Calculated properties

KTaO3–Ba0.5Pb0.5TiO3 heterointerface, coherently strained to (001)-oriented Ba0.5Pb0.5TiO3 | a dielectric-dependent hybrid + SOC (remark: this method failed a lab check: barrier for electrons) | electron barrier from the first layer into the second: -0.185 eV
GaAs0.375Sb0.625–In0.625Al0.375As heterointerface, coherently strained to (001)-oriented InP | HSE06 + SOC | electron barrier from the first layer into the second: -0.168 eV | hole barrier from the first layer into the second: 0.669 eV | calculated first layer's gap: 0.648 eV | calculated second layer's gap: 1.149 eV
In0.3125Ga0.6875As0.4375P0.5625–In0.3125Al0.6875As0.375P0.625 heterointerface, coherently strained to (001)-oriented GaAs | HSE06 + SOC | electron barrier from the first layer into the second: 0.092 eV | hole barrier from the first layer into the second: 0.393 eV | calculated first layer's gap: 1.542 eV | calculated second layer's gap: 2.026 eV
In0.6875Al0.0625Ga0.25As–In0.5Ga0.5As heterointerface, coherently strained to (001)-oriented InP | HSE06 + SOC | electron barrier from the first layer into the second: 0.0377 eV | hole barrier from the first layer into the second: 0.0359 eV | calculated first layer's gap: 0.578 eV | calculated second layer's gap: 0.652 eV
ZnTe–InAs heterointerface, coherently strained to (110)-oriented GaSb | HSE06 + SOC (remark: this method failed a lab check: barrier for electrons) | electron barrier from the first layer into the second: -1.569 eV
In0.125Al0.875P–Al0.0625Ga0.9375P0.9375Sb0.0625 heterointerface, coherently strained to (001)-oriented In0.125Al0.875P | HSE06 + SOC | electron barrier from the first layer into the second: 0.374 eV | hole barrier from the first layer into the second: -0.686 eV | calculated first layer's gap: 2.202 eV | calculated second layer's gap: 1.890 eV
Al0.375Ga0.625N–In0.1875Al0.8125N heterointerface, coherently strained to (0001)-oriented In0.1875Al0.8125N | HSE06 + SOC | electron barrier from the first layer into the second: -0.106 eV | calculated first layer's gap: 3.871 eV
InAs0.1875P0.8125–In0.8125Ga0.1875As0.3125P0.6875 heterointerface, coherently strained to (001)-oriented InP | HSE06 + SOC | electron barrier from the first layer into the second: -0.020 eV | hole barrier from the first layer into the second: -0.049 eV | calculated first layer's gap: 1.166 eV | calculated second layer's gap: 1.097 eV
PbZr0.5Ti0.5O3/SrSnO3 on BaSnO3(001) | a dielectric-dependent hybrid + SOC (remark: this method failed a lab check: barrier for electrons) | electron barrier from the first layer into the second: -0.548 eV
In0.375Ga0.625As–In0.875Al0.125P heterointerface, coherently strained to (001)-oriented In0.375Al0.625As | HSE06 + SOC | electron barrier from the first layer into the second: 0.432 eV | hole barrier from the first layer into the second: 0.511 eV | calculated first layer's gap: 0.726 eV | calculated second layer's gap: 1.67 eV
In0.75Ga0.25As–Al0.8125Ga0.1875Sb heterointerface, coherently strained to (110)-oriented GaSb | HSE06 + SOC | electron barrier from the first layer into the second: 1.48 eV | hole barrier from the first layer into the second: -0.238 eV | calculated first layer's gap: 0.117 eV | calculated second layer's gap: 1.36 eV
CdTe/CdSe0.375Te0.625 on CdTe(001) | HSE06 + SOC | electron barrier from the first layer into the second: -0.311 eV | hole barrier from the first layer into the second: 0.105 eV | calculated first layer's gap: 1.266 eV | calculated second layer's gap: 1.061 eV
Ge/In0.0625Al0.25Ga0.6875As on Ge(110) | HSE06 + SOC (remark: this method failed a lab check: barrier for electrons) | electron barrier from the first layer into the second: 0.140 eV
In0.25Ga0.75As/Al0.4375Ga0.5625As0.75Sb0.25 on GaAs(001) | HSE06 + SOC | electron barrier from the first layer into the second: 0.574 eV | hole barrier from the first layer into the second: -0.0705 eV | calculated first layer's gap: 0.950 eV | calculated second layer's gap: 1.45 eV
CdSe–Zn0.5625Cd0.4375Se0.8125Te0.1875 heterointerface, coherently strained to (001)-oriented Zn0.125Cd0.875Se | HSE06 + SOC | electron barrier from the first layer into the second: 0.401 eV | hole barrier from the first layer into the second: -0.261 eV | calculated first layer's gap: 1.37 eV | calculated second layer's gap: 1.52 eV
In0.1875Ga0.8125As0.8125P0.1875–Al0.625Ga0.375As0.6875P0.3125 heterointerface, coherently strained to (001)-oriented GaAs | HSE06 + SOC | electron barrier from the first layer into the second: 0.245 eV | hole barrier from the first layer into the second: 0.425 eV | calculated first layer's gap: 1.232 eV | calculated second layer's gap: 1.903 eV
AlAs0.1875Sb0.8125–Al0.625Ga0.375Sb heterointerface, coherently strained to (001)-oriented InAs | HSE06 + SOC | electron barrier from the first layer into the second: 0.111 eV | hole barrier from the first layer into the second: -0.301 eV | calculated first layer's gap: 1.472 eV | calculated second layer's gap: 1.282 eV
β-In0.25Ga1.75O3–β-Al1.5In0.5O3 heterointerface, coherently strained to (010)-oriented β-Al0.5Ga1.5O3 | a dielectric-dependent hybrid + SOC | electron barrier from the first layer into the second: 1.05 eV | calculated first layer's gap: 4.89 eV | calculated second layer's gap: 6.15 eV
CdS0.4375Se0.5625/Cd0.0625Mg0.9375Se0.9375Te0.0625 on Hg0.6875Zn0.3125Se(001) | HSE06 + SOC | electron barrier from the first layer into the second: 1.09 eV | hole barrier from the first layer into the second: 0.337 eV | calculated first layer's gap: 1.64 eV | calculated second layer's gap: 3.07 eV
Ge/Si0.40625Ge0.53125Sn0.0625 on Ge(001) | HSE06 + SOC | electron barrier from the first layer into the second: -0.132 eV | hole barrier from the first layer into the second: 0.193 eV | calculated first layer's gap: 0.716 eV | calculated second layer's gap: 0.776 eV
In0.0625Ga0.9375As0.75Sb0.25–AlAs0.6875Sb0.3125 heterointerface, coherently strained to (001)-oriented In0.375Ga0.625As | HSE06 + SOC | electron barrier from the first layer into the second: 0.463 eV | hole barrier from the first layer into the second: 0.404 eV | calculated first layer's gap: 0.731 eV | calculated second layer's gap: 1.599 eV
GaAs/AlAs on GaAs0.375P0.625(001) | HSE06 + SOC | electron barrier from the first layer into the second: -0.289 eV | hole barrier from the first layer into the second: 0.617 eV | calculated first layer's gap: 1.43 eV | calculated second layer's gap: 1.76 eV [experiment: the interface of GaAs with AlAs: conduction band offset = 0.29 eV (AlAs's edge is the higher, 300 K), valence band offset = 0.44 eV (in size, photoemission)]
ZnSe0.875Te0.125/MgS0.5Se0.5 on ZnSe(001) | HSE06 + SOC | electron barrier from the first layer into the second: 0.437 eV | hole barrier from the first layer into the second: 1.293 eV | calculated first layer's gap: 2.071 eV | calculated second layer's gap: 3.801 eV
β-In0.25Ga1.75O3/β-Al0.25Ga1.75O3 on β-Ga2O3(010) | a dielectric-dependent hybrid + SOC | electron barrier from the first layer into the second: 0.458 eV | calculated first layer's gap: 4.85 eV | calculated second layer's gap: 5.24 eV